Simulation summary

| crystal | space group | case | method | Seebeck coefficient at 600 K and a carrier concentration of 1e+18 cm⁻³ [μV K⁻¹] | Seebeck coefficient at 600 K and a carrier concentration of 1e+19 cm⁻³ [μV K⁻¹] | Seebeck coefficient at 600 K and a carrier concentration of 1e+20 cm⁻³ [μV K⁻¹] |
|---|---|---|---|---|---|---|
| Ga5 La3 O14 Sn1 | P321, No. 150 | electrons in the conduction band | HSE06 + SOC | -469 | -275 | -107 |
| ZnGaON | Pca21 | electrons | r2SCAN + SOC | -374 | -187 | -60 |